Crystal & Symmetry & Functional & Result \\
\hline
Pd2 Si1 Y1 & #194 & r2SCAN & volume of the conventional unit cell (Z = 2) 144.0 Å³ \\
palladium diarsenide (PdAs$_{2}$) & #205 & PET-OMAD-S (machine-learned potential) & volume of the conventional unit cell 215.3 Å³; number of atoms in the cell 12; volume per atom 17.94 Å³ \\
Si2C3 & C2/m & r2SCAN & volume of the conventional unit cell (Z = 4) 199.2 Å³; volume per atom 9.958 Å³ \\
Al1 Ba1 Ga2 Zn1 & #119 & HSE06 & volume of the conventional unit cell 223.8 Å³; number of atoms in the cell 10 \\
minium (red lead) & - & optB86b-vdW & volume of the conventional unit cell 528.1 Å³; number of formula units Z 4 \\
Au2 Co5 Ga2 & #139 & r2SCAN & volume of the conventional unit cell 235.8 Å³; number of formula units Z 2 \\
K2 Li2 S4 Th1 & #12 & SevenNet-l3i5 (machine-learned potential) & volume of the conventional unit cell 447.1 Å³; number of formula units Z 2; volume per atom 24.84 Å³ \\
Mg1 Zr3 & #63 & optB88-vdW & volume of the conventional unit cell 361.8 Å³; number of atoms in the cell 16; volume per atom 22.61 Å³ \\
C1 Mo2 Nb2 P3 & #156 & PET-MAD-S 1.6 (machine-learned potential) & volume of the conventional unit cell 112.1 Å³; number of atoms in the cell 8 \\
Cu1 Mn2 Pt3 & #123 & r2SCAN & volume of the conventional unit cell 85.82 Å³; number of formula units Z 1 \\
C1 Co1 Ga1 Mo1 & #186 & r2SCAN & volume of the conventional unit cell (8 atoms) 94.30 Å³; volume per atom 11.79 Å³ \\
Al2 Na7 Sb5 & #11 & r2SCAN+rVV10 & volume of the conventional unit cell 744.2 Å³; number of formula units Z 2 \\
Fe1 Ni1 O4 Si1 & #74 & r2SCAN+U & volume of the conventional unit cell (Z = 4) 271.0 Å³ \\
In1 S2 Sc1 & #194 & PBEsol & volume of the conventional unit cell (8 atoms) 171.5 Å³ \\
potassium lead tribromide (KPbBr$_{3}$) & #167 & r2SCAN & volume of the conventional unit cell (hexagonal axes) 1146 Å³; number of formula units Z 6 \\
Ag1 Bi1 Br4 Cs1 I2 K1 & #119 & PBEsol & volume of the conventional unit cell (Z = 2) 743.0 Å³; volume per atom 37.15 Å³ \\
Al10 Ta1 W1 & #149 & PET-OMat-S (machine-learned potential) & volume of the conventional unit cell 190.0 Å³; number of atoms in the cell 12 \\
Co1 Sn4 V1 & #97 & r2SCAN & volume of the conventional unit cell 237.1 Å³; number of formula units Z 2 \\
Mg2YAg & Imm2 & r2SCAN & volume of the conventional unit cell (8 atoms) 177.9 Å³ \\
ordered Ba$_{2}$Si$_{0.5}$Ge$_{0.5}$ & #166 & PBEsol & volume of the conventional unit cell (hexagonal axes) 723.2 Å³; number of atoms in the cell 18 \\
Cd3 Hg2 S4 Se1 & #160 & SG4 & volume of the conventional unit cell (hexagonal axes) 772.4 Å³; number of formula units Z 3 \\
Ge1 P4 Rb4 S12 & #15 & HSEsol & volume of the conventional unit cell 2327 Å³; number of formula units Z 4; volume per atom 27.70 Å³ \\
V$_{4}$AlC$_{3}$ MAX phase & - & PBE & volume of the conventional unit cell (Z = 2) 169.3 Å³ \\
Se1 Sr6 Te5 & #12 & PBEsol & volume of the conventional unit cell 842.1 Å³; number of formula units Z 2 \\